We ran DFT-r2SCAN on intermetallic La5Pt3Cu2Al15 (I4mm, No. 107) and found that its 5d-projected electron count per La site in the occupied bands is 2.3, its normalized first moment of the occupied La 5d projected density of states about EF is -2.12 eV, its 4f-projected electron count per La site in the occupied bands is 0.1, its normalized first moment of the occupied La 4f projected density of states about EF is -1.64 eV, its 5d-projected electron count per Pt site in the occupied bands is 9.0 and its normalized first moment of the occupied Pt 5d projected density of states about EF is -3.83 eV.

When O1 Te1 Y1 (Cmce, No. 64) is calculated with DFT-HSE06, the E_f is -2.39 eV per atom.

When C5 Cl1 N5 S3 (P21/c, No. 14) is calculated with r²SCAN+rVV10, the distance to the convex hull is 357 meV atom⁻¹, the E_coh is 4.92 eV per atom and the volumetric mass density is 1.95 g/cm^3.

We ran DFT-r2SCAN on intermetallic SrMgTiPt2 (I-4m2, No. 119) and found that its real part of the dielectric constant at a wavelength of 633 nm is 1.1 and its imaginary permittivity ε″ at 633 nm is 16.